DFT results

Calculations on ordered Hf0.5Ti0.5Ge2 (Amm2) with DFT (r2SCAN) yield a formation energy of -0.44 eV per atom.

With DFT (r2SCAN), we obtain for Ti2SnC MAX phase (P63/mmc) a formation energy of -0.80 eV per atom.

Calculations on HfZrCr3Mo (R3m) with DFT (r2SCAN) yield a formation energy of 0.08 eV per atom.

Calculations on 2H-AuAlO2 (P63/mmc) with DFT (r2SCAN) yield a formation energy of -2.13 eV per atom.

With DFT (r2SCAN), we obtain for ScHfPd2 (Fm-3m) a formation energy of -0.74 eV per atom.

With DFT (r2SCAN), we obtain for Ti7Mn2 (C2/m) a formation energy of -0.05 eV per atom.

With DFT (r2SCAN), we obtain for NbAs (Pmmn) a formation energy of -0.75 eV per atom.

Calculations on SrYCuTeS2 (Cmcm) with r2SCAN+rVV10 yield a formation energy of -1.74 eV per atom.

With PBE0, we obtain for HgCr2Se4 (Fd-3m) a formation energy of -0.74 eV per atom.

With DFT (r2SCAN), we obtain for YAu2Zn2 (I4/mmm) a formation energy of -0.60 eV per atom.

With DFT (r2SCAN), we obtain for Rh2MnGa (Fm-3m) a formation energy of -0.68 eV per atom.

With DFT (PBE), we obtain for 1T-PtS2 (remark: it relaxed far from the starting structure) a formation energy of -0.37 eV per atom. Experiment gives PtS2 (P-3m1) a formation enthalpy of -108.8 kJ/mol.

With r2SCAN+rVV10, we obtain for HgNiSe2 (P-1) (without spin polarization) a formation energy of -0.24 eV per atom.

Calculations on Ni7Pd2 (P-31m) with DFT-LDA (remark: doubtful: it includes the strain energy of another functional's geometry) yield a formation energy of 0.09 eV per atom.

Calculations on LaScSe2 (P4/mmm) with DFT (PBEsol) yield a formation energy of -1.71 eV per atom.

Calculations on Y2InGe2 (P4/mbm) with optB86b-vdW yield a formation energy of -0.78 eV per atom.

Calculations on CoNiAg2 (P-6m2) with SevenNet-l3i5 (machine-learned potential) yield a formation energy of 0.39 eV per atom.

Calculations on ordered Mg0.2Zn0.8Se (I4/mmm) with DFT (PBEsol) yield a formation energy of -0.57 eV per atom.

Calculations on ordered Zr0.5Ti0.5Ir3 (Fm-3m) ((1+1) SL) with DFT (r2SCAN) yield a formation energy of -0.79 eV per atom.

With DFT (r2SCAN), we obtain for Nb2Co3Ir (P63/mmc) a formation energy of -0.21 eV per atom.

Calculations on ζ-Cu10Sn3 (P63/m) with PET-OMat-S (machine-learned potential) yield a formation energy of 0.00 eV per atom.

Calculations on CsBC (P-6m2) with PBEsol+D3(BJ) yield a formation energy of 0.60 eV per atom.

With DFT (r2SCAN), we obtain for orthorhombic perovskite BaHfS3 a formation energy of -2.14 eV per atom.

Calculations on SnAg3Au3In5 (P3m1) with DFT (r2SCAN) yield a formation energy of -0.05 eV per atom.